Within r²SCAN+SOC, the neutral Si vacancy (next to 3 C and 1 Ge) in Si₄C₃Ge [Pmn2₁] (32-site supercell, all Δμ = 0 relative to the elemental phases) (remark: doubtful: it includes the strain energy of another functional's geometry) is found to have an E_f of 0.60 eV.
A neutral In vacancy (4-fold site) in BaIrPdIn2 [P4/nmm] (30-atom cell, from the pure elements) was studied in DFT-PBEsol, where its E_f equals 2.60 eV.
Within SevenNet-l3i5 (machine-learned potential), the neutral Pt vacancy (site 2 of 3) in Pt₅PdZn₂ [Pbam] (32-site supercell, all Δμ = 0 relative to the elemental phases) is found to have an E_f of 1.23 eV.
A neutral native Ga interstitial in ordered SrAu₂Ga₁.₅Al₀.₅ [P4̄m2] (30-site supercell, all Δμ = 0 relative to the elemental phases) was studied in DFT-PBEsol, where its E_f equals 1.32 eV.
The neutral Pr vacancy in PrIr₂Zn₄ [I4/mmm] (at the Pr-rich extreme) was studied in DFT-r2SCAN, where its E_f equals 1.44 eV.
A neutral Hf-on-vanadium antisite defect (site 1 of 2) in HfV₃C₄ [R3̄m] (32-site supercell, all Δμ = 0 relative to the elemental phases) was studied in r²SCAN+SOC (remark: doubtful: it includes the strain energy of another functional's geometry), where its E_f equals -0.44 eV.
The neutral Cd vacancy in ordered Hg₀.₅Cd₀.₅S [P4̄m2] (at the Cd-rich extreme) was studied in r²SCAN+rVV10, where its E_f equals 3.47 eV.
Within DFT-r2SCAN, a neutral N interstitial in Ta₃W₅ [Im3̄m] (32-atom cell, W-rich growth conditions) is found to have an E_f of -0.62 eV.
The neutral Zn vacancy (site 1 of 5) in MgZn₅S₃Te₃ [P3m1] (36-site supercell, all Δμ = 0 relative to the elemental phases) was studied in DFT-r2SCAN, where its E_f equals 2.61 eV.
The neutral Rh vacancy in YRh₂B₂C [I4/mmm] (at the Rh-rich extreme) was studied in DFT-r2SCAN, where its E_f equals 1.48 eV.
A neutral Se vacancy (next to 1 Ta and 2 W) in TaW2S4Se2 [Cm] (27-atom cell, from the pure elements) was studied in r²SCAN+D3(BJ), where its E_f equals 3.11 eV.
The neutral O vacancy in Sr₂Cu₃O₅ [Cmmm] (Wyckoff position 4j (0, 0.2, 0.5), O-rich limit) was studied in DFT-r2SCAN, where its E_f equals 2.59 eV.
The neutral Te vacancy (site 1 of 5) in Cd₄Hg₂SeTe₅ [P3m1] (36-site supercell, all Δμ = 0 relative to the elemental phases) was studied in PET-MAD-S 1.6 (machine-learned potential), where its E_f equals 1.55 eV.
Within DFT-HSE06, a neutral Ga-on-Ni antisite defect in SrMgNiGa [R3m] (32-site supercell, all Δμ = 0 relative to the elemental phases) (remark: doubtful: it includes the strain energy of another functional's geometry) is found to have an E_f of -0.27 eV.
A neutral O interstitial in Sn₃Si₄C₃ [P1] (30-site supercell, all Δμ = 0 relative to the elemental phases) was studied in r²SCAN+D3(BJ)-ATM, where its E_f equals -3.03 eV.
Within MS-PBEl, the neutral Se vacancy (site 5 of 6) in ordered HfS₀.₂₅Se₁.₅Te₀.₂₅ [P3m1] (36-site supercell, all Δμ = 0 relative to the elemental phases) (remark: doubtful: it includes the strain energy of another functional's geometry) is found to have an E_f of 3.33 eV.